Formula  Symmetry  Method  Result
PrCoSi  P4/nmm  r2SCAN+rVV10  average self-force constant of Pr 124 N/m; average self-force constant of Co 163 N/m; average self-force constant of Si 168 N/m
Fe2Co  Cmmm  r²SCAN  average self-force constant of Fe 195 N/m; average self-force constant of Co 187 N/m
L10 VPt  -  r²SCAN  average self-force constant of V 146 N/m; average self-force constant of Pt 212 N/m
MgV2O4  I4_1/a  r2SCAN+U  average self-force constant of Mg 197 N/m; average self-force constant of V 309 N/m; average self-force constant of O 220 N/m